DFT results

We ran r2SCAN+D4 on In3GaB2As6 [P3m1] and found that its unit cell volume is 266.6 Å³, its number of atoms in the cell is 12 and its volume per atom is 22.22 Å³.
When TiPdCuIn [F-43m] is calculated with HSE06, the unit-cell volume is 252.0 Å³, the number of formula units Z is 4 and the volume per atom is 15.75 Å³.
We ran MS2 on marcasite-type ruthenium diantimonide and found that its cell volume (Z = 2) is 127.0 Å³.
When BaYTi2O6 [#123] is calculated with r2SCAN, the cell volume V (10 atoms) is 121.4 Å³.
We ran r2SCAN on Cs10Mo6N15 [#167] and found that its cell volume V (hexagonal axes) is 4300 Å³ and its number of formula units Z is 6.
When TiAg [#123] is calculated with r2SCAN+D3(BJ)-ATM, the unit cell volume is 33.18 Å³ and the number of atoms in the cell is 2.
When LaCuSe3 [#167] is calculated with AM05, the conventional cell volume (hexagonal axes) is 665.0 Å³, the number of atoms in the cell is 30 and the volume per atom is 22.17 Å³.
We ran PBE on LuIn [P4/mmm] and found that its conventional cell volume is 50.36 Å³ and its number of formula units Z is 1.
We ran PET-OMAD-S (machine-learned potential) on rock-salt silver chloride [#225] and found that its cell volume is 161.5 Å³ and its number of formula units Z is 4.
We ran PBE on GdInO3 [C2/m] and found that its unit cell volume is 299.1 Å³ and its number of atoms in the cell is 20.
We ran r2SCAN on Li11Pd4 [#187] and found that its conventional cell volume is 216.8 Å³, its number of formula units Z is 1 and its volume per atom is 14.45 Å³.
We ran LDA on zinc-blende magnesium selenide and found that its volume of the conventional unit cell is 207.3 Å³ and its number of atoms in the cell is 8.
We ran r2SCAN on Cu2HfO4 [Imma] and found that its unit-cell volume (28 atoms) is 321.2 Å³.
When Al2AsSb [#160] is calculated with PET-MAD-S 1.6 (machine-learned potential), the cell volume (hexagonal axes) is 627.2 Å³ and the number of formula units Z is 6.
We ran r2SCAN on Lu6NpO12 [#148] and found that its cell volume (hexagonal axes) is 755.8 Å³, its number of formula units Z is 3 and its volume per atom is 13.26 Å³.
We ran r2SCAN on GdGa [#63] and found that its unit cell volume (Z = 4) is 195.2 Å³.
We ran TM on PdCuO2 [#166] and found that its unit cell volume (hexagonal axes, Z = 3) is 133.1 Å³.
When In3Ga2P3Bi2 [R3m] is calculated with HSE06, the cell volume (hexagonal axes, Z = 3) is 850.7 Å³ and the volume per atom is 28.36 Å³.
When WMo3 [#71] is calculated with EAM (force field), the cell volume (8 atoms) is 126.0 Å³.
We ran HSEsol+SOC on Cd3Y3Au2Ag [#189] and found that its conventional cell volume is 197.8 Å³, its number of atoms in the cell is 9 and its volume per atom is 21.97 Å³.
We ran PBE+D3(BJ) on beta′-MgAg and found that its cell volume V (Z = 1) is 34.91 Å³.
We ran r2SCAN on Cu6TaNbSe8 [#115] and found that its conventional cell volume is 363.5 Å³ and its number of atoms in the cell is 16.
We ran r2SCAN on RhGa2Ge [#63] and found that its unit cell volume is 257.1 Å³ and its number of formula units Z is 4.
We ran PBEsol on Ir2Rh [Immm] and found that its unit cell volume (6 atoms) is 83.21 Å³ and its volume per atom is 13.87 Å³.